{"formula": "CaAuNiGe2", "sg": "I-4m2", "xc": "DFT-PBEsol", "lowest optical phonon frequency at Γ (imaginary shown as negative) [1/cm]": 23.24}
{"formula": "Zn2SCl2", "sg": "P-3m1", "xc": "HSE06+D3", "lowest optical phonon frequency at Γ (imaginary shown as negative) [1/cm]": 72.12}
{"formula": "BaPdAgCd", "sg": "R3m", "xc": "DFT-PBEsol", "lowest optical phonon frequency at Γ (imaginary shown as negative) [1/cm]": 55.15, "phonon-limited basal-plane resistivity at 300 K [μΩ cm]": 13.59, "c-axis resistivity due to electron-phonon scattering at 300 K [μΩ cm]": 42.89, "λe-ph": 0.320, "average distance an electron travels between collisions at 300 K [nm]": 9.948}
{"formula": "α-O", "sg": "C2/m", "case": "at 3 GPa", "xc": "HSE06+D3(BJ)", "lowest optical phonon frequency at Γ (imaginary shown as negative) [1/cm]": 160.8}
{"formula": "Ga4Al3PAs6", "sg": "R3m", "case": "uniaxial strain ∥ [0001]: +3%, transverse dimensions constant", "xc": "hybrid DFT (HSE06)", "lowest optical phonon frequency at Γ (imaginary shown as negative) [1/cm]": 38.90}
{"formula": "Pb3CdSe2Te2", "sg": "R3m", "xc": "DFT-PBEsol", "lowest optical phonon frequency at Γ (imaginary shown as negative) [1/cm]": 39.91, "Tr(κL)/3 at 300 K [W m-1 K-1]": 0.828, "basal-plane (⊥ c) lattice thermal conductivity at T = 300 K [W m-1 K-1]": 0.789, "κph ∥ c at 300 K [W m-1 K-1]": 0.905, "isotopically pure lattice thermal conductivity κ_pure at 300 K, averaged over x, y and z [W m-1 K-1]": 0.828}
{"formula": "ordered Hg0.5Zn0.5S0.5Te0.5", "sg": "I212121", "case": "+1.5% strain applied along the [001] axis", "xc": "DFT (r2SCAN)", "lowest optical phonon frequency at Γ (imaginary shown as negative) [1/cm]": 30.05, "Tr(κL)/3 at 300 K [W m-1 K-1]": 1.282, "isotopically pure lattice thermal conductivity κ_pure at 300 K, averaged over x, y and z [W m-1 K-1]": 1.293}
{"formula": "Ti2HfGa5", "sg": "I4mm", "xc": "PET-OMat-S (machine-learned potential)", "lowest optical phonon frequency at Γ (imaginary shown as negative) [1/cm]": 59.77}
{"formula": "GaSb3Se3Te3", "sg": "Pm", "xc": "r2SCAN+rVV10", "lowest optical phonon frequency at Γ (imaginary shown as negative) [1/cm]": -49.34}
{"formula": "ordered Mn2Ga0.5Al0.5", "sg": "Cmmm", "xc": "PET-OMat-S (machine-learned potential)", "lowest optical phonon frequency at Γ (imaginary shown as negative) [1/cm]": 203.9}
{"formula": "BaSbSi", "sg": "P-6m2", "xc": "PET-OMat-S (machine-learned potential)", "lowest optical phonon frequency at Γ (imaginary shown as negative) [1/cm]": 53.28}
{"formula": "wurtzite GaN", "sg": "P63mc", "case": "+3% biaxial strain in the (11-20) plane, other dimensions held", "experiment": "unstrained GaN (wurtzite, P63mc): electronic permittivity = 5.2 (averaged over three Cartesian directions), refractive index = 2.3 (at 1550 nm)", "xc": "DFT-PBEsol", "lowest optical phonon frequency at Γ (imaginary shown as negative) [1/cm]": 136.7, "mean high-frequency relative permittivity": 6.322, "n_avg (long-wavelength limit, mean over directions)": 2.514}
{"formula": "BaYZn4", "sg": "Immm", "case": "same cell size and shape as CaYZn4", "xc": "DFT-PBEsol", "lowest optical phonon frequency at Γ (imaginary shown as negative) [1/cm]": -57.56}
{"formula": "RuPt", "sg": "P4/mmm", "case": "+6.75% shear strain between [100] and [001]", "xc": "vdW-DF-cx", "lowest optical phonon frequency at Γ (imaginary shown as negative) [1/cm]": 128.0}
{"formula": "Sr6S5Se", "sg": "C2/m", "xc": "MACE-MPA-0 (machine-learned potential)", "lowest optical phonon frequency at Γ (imaginary shown as negative) [1/cm]": 87.25}
{"formula": "HfAuCu", "sg": "P4/nmm", "xc": "hybrid DFT (HSE06)", "lowest optical phonon frequency at Γ (imaginary shown as negative) [1/cm]": 75.96}
{"formula": "KLaIn2Cl6", "sg": "R3", "xc": "MACE-MPA-0 (machine-learned potential)", "lowest optical phonon frequency at Γ (imaginary shown as negative) [1/cm]": 24.67}
{"formula": "CsAuF6 (cesium hexafluoroaurate(V))", "sg": "R-3", "xc": "DFT-PBEsol", "lowest optical phonon frequency at Γ (imaginary shown as negative) [1/cm]": 49.65, "mean high-frequency relative permittivity": 2.463, "n_avg (long-wavelength limit, mean over directions)": 1.569, "birefringence (ne − no)": 0.018}
{"formula": "ordered Mg0.5Cd0.25Hg0.25Te", "sg": "P3m1", "case": "+1% (0001) biaxial strain", "xc": "DFT-PBEsol", "lowest optical phonon frequency at Γ (imaginary shown as negative) [1/cm]": 21.24}
{"formula": "Sr2PdPtAs2", "sg": "Pc", "xc": "hybrid DFT (HSE06)", "lowest optical phonon frequency at Γ (imaginary shown as negative) [1/cm]": 63.88}
{"formula": "NaPSSe2", "sg": "Immm", "xc": "DFT (r2SCAN)", "lowest optical phonon frequency at Γ (imaginary shown as negative) [1/cm]": -51.85}
{"formula": "WNiIrRh", "sg": "I-4m2", "xc": "PET-OMat-S (machine-learned potential)", "lowest optical phonon frequency at Γ (imaginary shown as negative) [1/cm]": 128.3}
{"formula": "FePdCu2", "sg": "P4mm", "case": "-1% uniaxial strain along [100]", "xc": "DFT (r2SCAN)", "lowest optical phonon frequency at Γ (imaginary shown as negative) [1/cm]": 114.1}
{"formula": "Cu3Au-type Pt3Cd", "xc": "DFT-PBEsol", "remark": "doubtful: differences from other cells or methods may come from unequal k-meshes, smearings or other settings", "lowest optical phonon frequency at Γ (imaginary shown as negative) [1/cm]": 115.8}
{"formula": "MgYAu2Cd2", "sg": "P-3m1", "case": "+0.5% biaxial strain in the (0001) plane", "xc": "PET-MAD-S 1.6 (machine-learned potential)", "lowest optical phonon frequency at Γ (imaginary shown as negative) [1/cm]": 45.40}
{"formula": "ScPt2In", "sg": "P4/mmm", "xc": "PET-OMAD-S (machine-learned potential)", "lowest optical phonon frequency at Γ (imaginary shown as negative) [1/cm]": 81.14}
{"formula": "NaAgCdSiO4", "sg": "I-4", "xc": "DFT (r2SCAN)", "lowest optical phonon frequency at Γ (imaginary shown as negative) [1/cm]": 49.92}
{"formula": "PbHgSSe", "sg": "P3m1", "xc": "PET-OMat-S (machine-learned potential)", "lowest optical phonon frequency at Γ (imaginary shown as negative) [1/cm]": 32.37, "Tr(κL)/3 at 300 K [W m-1 K-1]": 0.909, "basal-plane (⊥ c) lattice thermal conductivity at T = 300 K [W m-1 K-1]": 1.050, "κph ∥ c at 300 K [W m-1 K-1]": 0.627, "isotopically pure lattice thermal conductivity κ_pure at 300 K, averaged over x, y and z [W m-1 K-1]": 0.911}
{"formula": "CaAg3Zn2", "sg": "Cmmm", "xc": "DFT-PBEsol", "lowest optical phonon frequency at Γ (imaginary shown as negative) [1/cm]": 62.34, "λe-ph": 0.409, "average distance an electron travels between collisions at 300 K [nm]": 10.78}
{"formula": "LiF2", "sg": "P-1", "xc": "DFT-PBEsol", "lowest optical phonon frequency at Γ (imaginary shown as negative) [1/cm]": 74.34, "mean high-frequency relative permittivity": 2.687, "n_avg (long-wavelength limit, mean over directions)": 1.639}
{"formula": "AuBiS2", "sg": "R-3m", "case": "+1.5% biaxial strain in the (0001) plane", "xc": "hybrid DFT (HSE06)", "lowest optical phonon frequency at Γ (imaginary shown as negative) [1/cm]": 34.37}
{"formula": "Y3Sb2S", "sg": "P-3m1", "xc": "MACE-MPA-0 (machine-learned potential)", "lowest optical phonon frequency at Γ (imaginary shown as negative) [1/cm]": 76.84}